Zn2CdS3 (space group P3m1)
functional: SevenNet-l3i5 (machine-learned potential)
cell volume V (6 atoms): 132.6 Å³

NiRuMoW (space group Pmm2)
functional: DFT (r2SCAN)
cell volume V (Z = 1): 55.79 Å³

Ag2Mg (space group Immm)
functional: PET-OMat-S (machine-learned potential)
remark: doubtful
cell volume V (6 atoms): 109.0 Å³

NbN (space group I41md)
functional: MACE-MPA-0 (machine-learned potential)
cell volume V (Z = 4): 88.02 Å³
volume per atom: 11.00 Å³

AlTi3N2 (space group P63/mmc)
functional: DFT (r2SCAN)
cell volume V: 142.2 Å³
number of atoms in the cell: 12

rutile (TiO2)
functional: DFT (PBE)
cell volume V: 64.04 Å³
number of atoms in the cell: 6

CrNi2PtN (space group P4/mmm)
functional: DFT (PBEsol)
cell volume V (Z = 1): 54.16 Å³

SnTiO4 (space group I-4m2)
functional: DFT (PBE)
cell volume V: 156.4 Å³
number of atoms in the cell: 12